First-principles data

At the PBEsol on HSE06 bands+SOC level, tetragonal Be2SSe (space group P-4m2, #115) (remark: doubtful) shows a spherically averaged electron mobility μn (300 K) of 618.4 cm²/(V s), an electron mobility perpendicular to the c axis at 300 K of 528.7 cm²/(V s), a 300 K electron mobility along the crystallographic c-axis of 797.6 cm²/(V s), a Tr(μh)/3 at T = 300 K of 228.9 cm²/(V s), a hole mobility perpendicular to the c axis at 300 K of 243.3 cm²/(V s) and a μh along c at 300 K of 200.1 cm²/(V s).

According to PBEsol on HSE06 bands+SOC, BeO (space group P42/mnm) has a spherically averaged electron mobility μn (300 K) of 429.3 cm²/(V s), an electron mobility perpendicular to the c axis at 300 K of 404.6 cm²/(V s) and a 300 K electron mobility along the crystallographic c-axis of 478.9 cm²/(V s).